Computed values

r²SCAN gives AgGa2Zn in Pmna, #53 a gallium electric field gradient (V_zz) of 6.44 ×10²¹ V/m², an electric field gradient asymmetry η at the gallium nucleus of 0.35, a Ga quadrupolar coupling magnitude of 26.6 MHz and a highest zero-field quadrupole resonance frequency of the Ga nuclei of 13.6 MHz.
r²SCAN gives FeIr3 in C2/m an iron electric field gradient (V_zz) of -1.26 ×10²¹ V/m² and an electric field gradient asymmetry η at the iron nucleus of 0.45.
r²SCAN predicts that AsBaFMg in P4/nmm, #129 has a barium electric field gradient (V_zz) of 3.91 ×10²¹ V/m², an electric field gradient asymmetry η at the barium nucleus of 0.00, a Ba quadrupolar coupling magnitude of 22.3 MHz, a highest zero-field quadrupole resonance frequency of the Ba nuclei of 11.2 MHz, a magnesium electric field gradient (V_zz) of 0.36 ×10²¹ V/m² and an electric field gradient asymmetry η at the magnesium nucleus of 0.00.
r²SCAN+rVV10 predicts that C6H20N2S6 in P2/c, #13 has a nitrogen electric field gradient (V_zz) of -3.10 ×10²¹ V/m², an electric field gradient asymmetry η at the nitrogen nucleus of 0.02, a N quadrupolar coupling magnitude of 1.53 MHz and a highest zero-field quadrupole resonance frequency of the N nuclei of 1.16 MHz.